Computed values

monoclinic Ag2CdSeSiTe3 (Cm), -2.4% biaxial strain in the (100) plane by HISS => lowest optical phonon at the zone centre (negative if imaginary) 31.75 cm⁻¹
tetragonal GeO2Sn (P4mm) by rVV10 (remark: doubtful) => lowest optical phonon at the zone centre (negative if imaginary) 62.02 cm⁻¹
monoclinic AgAuO4Sr2 (C2/m), +1% biaxial strain in the (100) plane by HSE => lowest optical phonon at the zone centre (negative if imaginary) 62.79 cm⁻¹
rhombohedral As2Ba4BrH (R-3m), +3% biaxial strain in the (0001) plane by SevenNet-0 (machine-learned potential) => lowest optical phonon at the zone centre (negative if imaginary) 33.41 cm⁻¹
hexagonal Al2P2Sr (P63/mmc) by optPBE-vdW => lowest optical phonon at the zone centre (negative if imaginary) 54.61 cm⁻¹
tetragonal Ta3W2Zr (P4/mmm) by PET-OMat-S (machine-learned potential) => lowest optical phonon at the zone centre (negative if imaginary) 58.85 cm⁻¹
RbCsMgBrCl3 (I4mm) by WC => lowest optical phonon at the zone centre (negative if imaginary) 47.96 cm⁻¹
hexagonal CuIn3IrTi3 (P-6) by GGA-PBEsol => lowest optical phonon at the zone centre (negative if imaginary) 82.45 cm⁻¹
GaAsS3Se (P1) by r²SCAN => lowest optical phonon at the zone centre (negative if imaginary) 67.74 cm⁻¹, mean electronic relative permittivity 5.766, long-wavelength refractive index (mean over directions) 2.401
NbIr3 (Pm-3m) by SevenNet-l3i5 (machine-learned potential) => lowest optical phonon at the zone centre (negative if imaginary) 101.2 cm⁻¹
tetragonal CuRuSnTi (I-4m2) by PET-OMAD-S (machine-learned potential) => lowest optical phonon at the zone centre (negative if imaginary) 117.0 cm⁻¹
TiPt2Al (P4/mmm), -3% biaxial strain in the (001) plane by HSE => lowest optical phonon at the zone centre (negative if imaginary) 78.34 cm⁻¹
tetragonal NTiV (P4/mmm) by GGA-PBEsol => lowest optical phonon at the zone centre (negative if imaginary) 220.8 cm⁻¹
trigonal Se2Te2TiZr (P3m1), -0.5% uniaxial strain along [11-20] by rVV10 => lowest optical phonon at the zone centre (negative if imaginary) 23.85 cm⁻¹
L12 AgPt3, +2.4% biaxial strain in the (001) plane, other dimensions held by GGA-PBEsol => lowest optical phonon at the zone centre (negative if imaginary) 105.6 cm⁻¹
tetragonal Mo3Nb2 (I4/mmm) by GGA-PBEsol => lowest optical phonon at the zone centre (negative if imaginary) 113.0 cm⁻¹, resistivity from phonons at 300 K (in the basal plane) 4.672 μΩ cm, resistivity from phonons at 300 K (along c) 5.630 μΩ cm, electron-phonon coupling constant λ 0.261, electrons' mean free path at 300 K 17.30 nm; vs lab value: Nb0.4Mo0.6 (alloy, bcc, Im-3m): electron–phonon coupling constant 0.31 (by McMillan's formula)
tetragonal Nb2Pd (I4/mcm), -1.6% biaxial strain in the (001) plane by r²SCAN => lowest optical phonon at the zone centre (negative if imaginary) 78.75 cm⁻¹
orthorhombic GeSe4Sn (Cmmm) by HSE => lowest optical phonon at the zone centre (negative if imaginary) -116.2 cm⁻¹
rhombohedral AlAs7Ga6 (R3m) by r²SCAN => lowest optical phonon at the zone centre (negative if imaginary) 36.33 cm⁻¹, mean lattice thermal conductivity at 300 K 33.33 W/(m K), lattice thermal conductivity across the c axis at 300 K 36.74 W/(m K), lattice thermal conductivity along the c axis at 300 K 26.52 W/(m K), mean lattice thermal conductivity at 300 K with a single isotope of each element 33.99 W/(m K)
monoclinic Bi2KNbO6 (C2/m) by GGA-PBEsol => lowest optical phonon at the zone centre (negative if imaginary) 28.66 cm⁻¹, mean electronic relative permittivity 5.327, long-wavelength refractive index (mean over directions) 2.308
hexagonal CTeV2 (P63/mmc) by GGA-PBEsol => lowest optical phonon at the zone centre (negative if imaginary) 63.19 cm⁻¹
BaAgGa (P4/nmm) by HSE => lowest optical phonon at the zone centre (negative if imaginary) 51.74 cm⁻¹
trigonal AsMg2PSr (P3m1) by HSE => lowest optical phonon at the zone centre (negative if imaginary) 115.1 cm⁻¹
monoclinic Br5In3Na2 (C2/m) by GGA-PBEsol => lowest optical phonon at the zone centre (negative if imaginary) 33.71 cm⁻¹, mean electronic relative permittivity 5.154, long-wavelength refractive index (mean over directions) 2.270
cubic KLiRbSb (F-43m) by PET-OMat-S+D3(BJ) (machine-learned potential) => lowest optical phonon at the zone centre (negative if imaginary) -76.70 cm⁻¹
tetragonal PdRh2Zn3 (P4/mmm), +1% biaxial strain in the (100) plane by GGA-PBEsol => lowest optical phonon at the zone centre (negative if imaginary) 105.0 cm⁻¹
trigonal Al4As3In2P3 (P3m1), +2% biaxial strain in the (0001) plane, other dimensions held by GGA-PBEsol => lowest optical phonon at the zone centre (negative if imaginary) 36.75 cm⁻¹
orthorhombic B2NiTi2 (Cmmm) by GGA-PBEsol => lowest optical phonon at the zone centre (negative if imaginary) 213.3 cm⁻¹
monoclinic InNaSTe (Cc) by GGA-PBEsol => lowest optical phonon at the zone centre (negative if imaginary) 36.07 cm⁻¹, mean electronic relative permittivity 5.751, long-wavelength refractive index (mean over directions) 2.398
L12 Al3Ti by PET-OMAD-S (machine-learned potential) => lowest optical phonon at the zone centre (negative if imaginary) 250.5 cm⁻¹
orthorhombic Hg6STe5 (C222) by r²SCAN => lowest optical phonon at the zone centre (negative if imaginary) 13.09 cm⁻¹
orthorhombic Be2Cd2S3Se (Amm2), at 10 GPa by GGA-PBEsol => lowest optical phonon at the zone centre (negative if imaginary) 34.50 cm⁻¹, mean electronic relative permittivity 6.452, long-wavelength refractive index (mean over directions) 2.540